Formula & Symmetry & Theory & Remark & Result \\
\hline
AlGaSc$_{4}$Zn$_{2}$ & No. 166 & r²SCAN & - & volume of the conventional unit cell (hexagonal axes) 448.3 Å³; number of formula units Z 3 \\
B$_{6}$Co$_{19}$Pr$_{5}$ & No. 191 & r²SCAN & - & volume of the conventional unit cell 377.7 Å³; number of formula units Z 1; volume per atom 12.59 Å³ \\
ClGaS & No. 38 & PET-OMAD-S+D3(BJ) (machine-learned potential) & doubtful: it relaxed to a cell whose proportions differ from the given one's by over 8% & volume of the conventional unit cell (Z = 2) 140.2 Å³; volume per atom 23.37 Å³ \\
SSeSn & No. 10 & PBE+D3(BJ) & - & volume of the conventional unit cell (Z = 2) 144.5 Å³; volume per atom 24.09 Å³ \\
InSe & No. 62 & LDA & - & volume of the conventional unit cell 200.0 Å³; number of formula units Z 4 \\
Na6CTe & P-6m2 & PET-OMat-S (machine-learned potential) & - & volume of the conventional unit cell 208.0 Å³; number of formula units Z 1 \\
LaIrCuGa5 & Imm2 & r²SCAN & - & volume of the conventional unit cell (16 atoms) 286.9 Å³ \\
MgGe2B2O8 & P-1 & r²SCAN+rVV10 & - & volume of the conventional unit cell 243.9 Å³; number of formula units Z 2; volume per atom 9.380 Å³ \\
Ni34Tc3O40 & I4/mmm & r²SCAN+U & - & volume of the conventional unit cell (Z = 2) 1480 Å³ \\
InS$_{3}$Sb & No. 62 & r²SCAN & - & volume of the conventional unit cell 490.9 Å³; number of atoms in the cell 20 \\
ClInSe & No. 59 & MACE-MPA-0+D3(BJ) (machine-learned potential) & - & volume of the conventional unit cell 153.2 Å³; number of atoms in the cell 6 \\
tetragonal BaCaSn$_{2}$O$_{6}$ & P4/mmm & PBEsol & - & volume of the conventional unit cell 134.7 Å³; number of atoms in the cell 10 \\